Simulation summary

Q: What does r2SCAN give for BaAl2 (Imma)?
A: The conventional cell volume (Z = 4) is 326.5 Å³ and the volume per atom is 27.21 Å³.

Task: estimate the LDA result for B2 CoGa (Pm-3m).
Answer: conventional cell volume (Z = 1) 22.13 Å³ and volume per atom 11.07 Å³

Task: estimate the rev-vdW-DF2 result for monoclinic NbFeTe4 (P2/m).
Answer: conventional cell volume 152.6 Å³ and number of formula units Z 1

Task: estimate the PBEsol result for hexagonal Mn6Si2B (P-62m).
Answer: conventional cell volume (Z = 1) 93.15 Å³

Task: estimate the r2SCAN result for tetragonal Li2MgSiTe4 (I-42m).
Answer: conventional cell volume (16 atoms) 484.9 Å³

Q: What does PET-OMAD-S (machine-learned potential) give for Cd3Lu4Ga (P4/mmm)?
A: The conventional cell volume is 182.0 Å³ and the number of formula units Z is 1.

Q: What does r2SCAN give for hexagonal ZnSrOTe (P6_3mc)?
A: The conventional cell volume is 187.6 Å³ and the number of formula units Z is 2.

Q: What does r2SCAN give for tetragonal Ti3ScAs2 (I4mm)?
A: The conventional cell volume is 202.6 Å³ and the number of atoms in the cell is 12.

Task: estimate the HSE12s result for orthorhombic NiCuAg8 (Cmmm).
Answer: conventional cell volume (20 atoms) 329.9 Å³ and volume per atom 16.49 Å³

Task: estimate the rVV10 result for monoclinic Sn2S3 (C2/m).
Answer: conventional cell volume 239.9 Å³ and number of formula units Z 2

Task: estimate the r2SCAN+rVV10 result for tetragonal InPb2I5 (I4/mcm).
Answer: conventional cell volume 1183 Å³, number of atoms in the cell 32 and volume per atom 36.98 Å³

Task: estimate the rev-vdW-DF2 result for monoclinic Ta2S5 (C2/m).
Answer: conventional cell volume 592.8 Å³ and number of atoms in the cell 28

Q: What does MEAM (force field) give for orthorhombic Co7Fe3Mn2 (Fmmm)?
A: The conventional cell volume (Z = 4) is 547.5 Å³.

Q: What does PBEsol give for orthorhombic ZnAg2SiSe4 (Pmn2_1)?
A: The conventional cell volume (Z = 2) is 375.1 Å³.

Q: What does MACE-MPA-0 (machine-learned potential) give for orthorhombic SnHfSrBaO6 (Pmmm)?
A: The conventional cell volume (10 atoms) is 143.6 Å³.

Q: What does PBE give for tetragonal Ta2ZrHfO8 (P-4m2)?
A: The conventional cell volume is 132.5 Å³, the number of atoms in the cell is 12 and the volume per atom is 11.04 Å³.